Simulation summary

We ran GW (G₀W₀@r2SCAN) on chalcostibite CuSbS2 (Pnma) (+1% uniaxial strain along [001], other dimensions held) and found that its calculated minimum direct band gap is 1.155 eV. In the lab, unstrained CuSbS2 (Pnma) shows a smallest direct gap of 1.6 eV (300 K, optical absorption).
We ran SCAN0 on CsNa₂Sb (R3m, No. 160) and found that its calculated minimum direct band gap is 1.410 eV.
We ran rev-vdW-DF2 on Au2CdGeSe2S2 (P1) and found that its calculated minimum direct band gap is 1.670 eV.
When W₂CrSe₄Te₂ (P3m1, No. 156) (-3.6% axial strain in the [0001] direction) is calculated with HSEsol (remark: not the ground state; doubtful), the calculated minimum direct band gap is 1.168 eV.